First-principles data

GePdS2Se (C2/m) by DFT-HSE06 => calculated minimum direct band gap 2.25 eV, calculated E_gap with SO coupling 2.02 eV
Ca2Ga7Mg12 (P-3) by DFT-r2SCAN => plasma energy 4.22 eV, root-mean-square Fermi velocity 6.39 ×10⁵ m/s, product of electrical resistivity ρ and carrier mean free path λ 20.8 ×10⁻¹⁶ Ω m², smallest principal plasma frequency 2.51 eV, maximum plasma frequency 6.40 eV, ρλ product along the best axis 11.3 ×10⁻¹⁶ Ω m²
FeMn (Cm) by DFT-r2SCAN => average Mn Bader charge 0.18 e, average Fe Bader charge -0.18 e
beta-gallium selenide (P63/mmc), at T = 600 K by r2SCAN+rVV10 => median heat-carrier speed in the least thermally conductive direction 1.0 km/s, median lifetime of heat-carrying phonons along the direction of lowest thermal conductivity 39 ps
Au3Er (Pmmn) by DFT-r2SCAN => density of states at the Fermi energy 0.32 per eV per atom
Br2Cl2Mo (C2/m) by r2SCAN+U+rVV10 => distance to the convex hull 116 meV atom⁻¹, D_calc 4.05 g/cc
magnesium (0001)/1L-Sb2Te3 by r2SCAN+rVV10 => unrelaxed interfacial cleavage energy 0.767 J/m2, vertical distance between the monolayer and the surface 2.526 Å, WF of the contact 3.832 eV, sheet-induced vacuum level shift 0.359 eV
Co4RuSc (F-43m) by DFT-r2SCAN => d ln M/d ln V 0.71, hydrostatic bulk modulus 187 GPa
ordered Ba0.5Sr0.5NiZnSi2 (C222) by DFT-HSE06 => calculated E_g 0.00 eV
F5NaS (Pnma) by DFT-r2SCAN => closest S–F contact distance 1.60 Å, closest Na–F contact distance 2.27 Å
Cl6CrRb3 (R-3c), at T = 300 K by r2SCAN+U+rVV10 => frequency at 50% cumulative lattice thermal conductivity 24 cm-1, frequency at 90% cumulative lattice thermal conductivity 70 cm-1
amorphous Sn69Zn16Ga15 oxide by r2SCAN with HSE06's shift (remark: a learned potential made the glass) => RI at 633 nm 2.050